formula & space group & theory & distance between the nearest silicon and fluorine atoms [Å] & distance between the nearest rubidium and fluorine atoms [Å] \\
\hline
rubidium fluosilicate & P6_3mc & r²SCAN & 1.70 & 2.91 \\